* intermetallic FeCoIr [I4mm, No. 107]: DFT-r2SCAN Bader volume averaged over Fe sites 9.9 Å³, Bader volume averaged over Co sites 10.7 Å³, Bader volume averaged over Ir sites 17.3 Å³
* InCrO2 [C2/m], -1.5% biaxial strain in the (010) plane: DFT-PBEsol average DOS within approximately ±0.4 eV of the Fermi level 0.201 states/eV per atom, largest local magnetic moment (spin contribution) 2.650 Bohr magnetons, strain energy 5.947 meV atom⁻¹, average in-plane normal stress (+ tensile, − compressive) -5.143 GPa
* Pb2MgSnSe4 (lead magnesium tin selenide) [P2/m, No. 10], keeping the Pb2CdSnSe4 lattice: DFT-r2SCAN average nearest-neighbor distance ⟨d_NN⟩ 2.938 Å, average Mg-site bond length (6 nearest neighbors) 2.870 Å
* BaSrCuGe2Si [Fmmm]: DFT-r2SCAN ω_p 1.17 eV, v_F,rms 2.99 ×10⁵ m/s, product of resistivity and mean free path 115 ×10⁻¹⁶ Ω m², ħω_p,min 0.98 eV, largest principal plasma frequency 1.42 eV, resistivity scaling figure of merit ρλ for the best axis 83.5 ×10⁻¹⁶ Ω m²
* Pd4Al3Ge [R3]: DFT-r2SCAN bulk modulus 161 GPa
* Ag2ScAlO4 (silver scandium aluminum oxide) [P-3m1, No. 164]: DFT-r2SCAN vibrational free energy at 50 K 63 meV atom⁻¹, vibrational free energy at 100 K 61 meV atom⁻¹, vibrational free energy at 200 K 51 meV atom⁻¹, vibrational free energy at 298 K 33 meV atom⁻¹, vibrational free energy at 600 K -58 meV atom⁻¹, vibrational free energy at 1000 K -235 meV atom⁻¹
* InGa3Sn [P-1]: DFT-r2SCAN PDOS(E_F) of indium 5s orbitals per eV per atom of In 0.097, PDOS(E_F) of indium 5p orbitals per eV per atom of In 0.32, PDOS(E_F) of gallium 4s orbitals per eV per atom of Ga 0.084, PDOS(E_F) of gallium 4p orbitals per eV per atom of Ga 0.29, PDOS(E_F) of tin 5s orbitals per eV per atom of Sn 0.072, PDOS(E_F) of tin 5p orbitals per eV per atom of Sn 0.40
* Sc2RhAl [P4/mmm]: isotropic Eliashberg theory in r²SCAN T_c from the isotropic Eliashberg equations using r2SCAN with any SOC correction applied 1.6 K
* CoSi(110) (P213) on ZnS(110) (F-43m): r²SCAN+rVV10 with HSE06 band edges (remark: this method failed a lab check: a barrier's change between two metals on one substrate) n-type barrier height 1.28 eV, p-type barrier height 2.12 eV
* MgTi4O9 (magnesium titanium oxide) [C2/m, No. 12]: DFT-HSE06 calculated E_g^dir 4.05 eV
* KSnO2 (potassium tin oxide) [P-1, No. 2]: DFT-HSE06 calculated E_g^dir 3.84 eV, calculated E_gap with SO coupling 3.63 eV
* Sr4FePtO8 (strontium iron platinum oxide) [Cmmm, No. 65]: r²SCAN+U Sr root mean square displacement (1D RMSD) at 0 K 0.040 Å, Fe root mean square displacement (1D RMSD) at 0 K 0.037 Å, Pt root mean square displacement (1D RMSD) at 0 K 0.025 Å, O root mean square displacement (1D RMSD) at 0 K 0.063 Å
* yttrium dialuminide [P63/mmc, No. 194]: DFT-r2SCAN d_NN(Al–Al) 2.71 Å, shortest Y–Al bond length 3.23 Å
* intermetallic MgAuZn [Cmcm, No. 63]: DFT-r2SCAN Re(ε) at 633 nm -10, imaginary relative permittivity (2nk) at 633 nm 22
* intermetallic Ba4SrZn [P4/mmm, No. 123]: DFT-r2SCAN worst-axis ρ_0λ 494 ×10⁻¹⁶ Ω m²
* spinel magnesium scandium sulfide, temperature: 300: DFT-r2SCAN r2SCAN Boltzmann-transport lattice thermal conductivity κ_l along the best-conducting direction at 300 K 10.31 W m⁻¹ K⁻¹, isotopically pure average lattice thermal conductivity at 300 K (r2SCAN, BTE) 10.37 W m⁻¹ K⁻¹, 4ph scattering rate Γ_4ph normalised by the total rate for heat-carrying modes at 300 K (BTE with r2SCAN force constants) 6.4 %, Λ at κ_cum/κ_L = 0.5 (r2SCAN phonon BTE, 300 K) 128.2 nm, a-axis lattice thermal conductivity at 300 K (r2SCAN, phonon BTE) 10.31 W m⁻¹ K⁻¹, b-axis κ_l at T = 300 K obtained by solving the BTE with the r²SCAN functional 10.31 W m⁻¹ K⁻¹
* LaYAsSe [R3m, No. 160]: r²SCAN+rVV10 volume per atom 26.4 Å3/atom
* Mo contact on InAlP2(001): r²SCAN with HSE06 band edges (remark: this method failed a lab check: a barrier's change between two contacts on one III–V crystal; this method failed a lab check: a barrier's change between two nitrides or other such compounds on Si or Ge) n-type barrier height 0.98 eV, p-type barrier height 1.25 eV
* Ag2GaBSe4 [I-4, No. 82]: r²SCAN + spin-orbit coupling a-axis electrical conductivity per relaxation time σ/τ of the undoped material at 900 K 0.0029 ×10¹⁸ per Ω m s, conductivity-to-relaxation-time ratio (undoped, c direction, 900 K) 0.0029 ×10¹⁸ per Ω m s
* NaVP2S6 [Fdd2]: DFT-r2SCAN volume per atom 23.9 Å3/atom
* KAlF2Cl2 [P4/mmm, No. 123]: HSE03 minimum optical phonon frequency ω_min at the Γ point (imaginary modes negative) 106.1 cm-1
* YZrCoNiAl [Pmm2, No. 25], 1/1 SL: DFT-HSE06 average DOS within approximately ±0.4 eV of the Fermi level 0.576 states/eV per atom
* Pt in place of Ti at the interface of Ti3SiC2(0001) on 4H-SiC(0001), 3.05×10¹⁴ per cm²: DFT-HSE06 (remark: an idealized interface; the same calculation in r2SCAN failed its lab check on Si and Ge) energy on the Ti site in the first atomic layer of Ti3SiC2 relative to the main interface site 0.00 eV, energy for Ti-site substitution in the Ti3SiC2 interior with respect to the main interfacial site -0.29 eV
* Al2GeSe [I-42d, No. 122], (001) biaxial strain, ε = +3%: DFT-PBEsol (remark: doubtful) ε_s 14.7
* intermetallic Fe4Pt5 [I4/mmm, No. 139]: DFT-r2SCAN (remark: the magnetic order is undecided) largest local moment 3.34 Bohr magnetons, μ_0M 1.36 T, spin polarization ratio at the Fermi energy (absolute value) 52 %, energy gain of the FM state over the most stable alternative spin configuration 2 meV per magnetic atom
* SrAgP (strontium silver phosphide) [P63/mmc, No. 194]: DFT-r2SCAN mass-specific isochoric heat capacity at 298 K 0.315 J/(g K)
* BaSr9Be4Ti2N12 [P4/nmm, No. 129]: DFT-r2SCAN volume per atom 16.8 Å3/atom
* Fr3KBr4 [Cmmm], +3% uniaxial strain along [010], other dimensions held: DFT-r2SCAN (remark: doubtful) hole eff. mass (directional harmonic avg.) 1.448 mₑ
* Fe2Ni9Ir [P4/mmm]: DFT-r2SCAN worst-axis ρ_0λ 10.9 ×10⁻¹⁶ Ω m², current spin polarization 67 %
* RbIn2TaCl8 [P2/m]: r²SCAN+rVV10 shifted to the HSE06 gap static refractive index n(0) 2.24, ε_∞ 5.00, 589 nm refractive index 2.37, long-wavelength birefringence 0.542, Δn(589 nm) 1.275, direct absorption onset at α = 1 μm⁻¹ 1.56 eV
* amorphous Si68Y20Al12 oxynitride with 60% N: r²SCAN+rVV10 (remark: a learned potential made the glass; this method failed its lab check; its conductivities tend to be low) k_AF (T = 600 K) 1.25 W m⁻¹ K⁻¹
* Al2Te5 [C2/m], I on Te's site, site 4i at 0.41 0 0.12, in the growth that favours it most: r²SCAN+rVV10 with HSE06 band edges (remark: further charges may be stable) ΔH_f (E_F = E_VBM + E_g/2) 0.98 eV